1. CuScSe2 (Pnma): r2SCAN E_form -1.3 eV atom⁻¹
2. Na2BaNpCl8 (P2/m): r2SCAN+rVV10 E_form -2.3 eV atom⁻¹
3. Y3AgAl3Si2 (#189): r2SCAN E_form -0.6 eV atom⁻¹
4. Sc6InGa2 (#71): r2SCAN E_form -0.5 eV atom⁻¹
5. SrBi2O6 (#162): WC (remark: doubtful: it includes the strain energy of another functional's geometry) E_form -1.4 eV atom⁻¹
6. BaSrS2O6 (R-3): r2SCAN E_form -2.3 eV atom⁻¹
7. LuHI (#166): PET-MAD-S 1.6 (machine-learned potential) (remark: doubtful: it includes the strain energy of another functional's geometry) E_form -1.0 eV atom⁻¹
8. Cu2Co3O5 (#164): r2SCAN+U E_form -1.0 eV atom⁻¹
9. Mo3Rh5 (Amm2): r2SCAN+SOC E_form -0.2 eV atom⁻¹
10. V3Cr2B6 (Cmmm): r2SCAN E_form -0.7 eV atom⁻¹
11. MnPd4Pt (#65): r2SCAN E_form -0.3 eV atom⁻¹
12. In12GaSn3 (#123): r2SCAN E_form 0.1 eV atom⁻¹
13. ZrNbPt4 (#12): r2SCAN E_form -0.9 eV atom⁻¹
14. TaNb5Cd3Ag (#38): LDA (remark: doubtful: it includes the strain energy of another functional's geometry) E_form 0.1 eV atom⁻¹
15. Mg2Ni2Ga3 (#12): r2SCAN E_form -0.4 eV atom⁻¹
16. LaAgSe2 (#19): r2SCAN+rVV10 E_form -1.5 eV atom⁻¹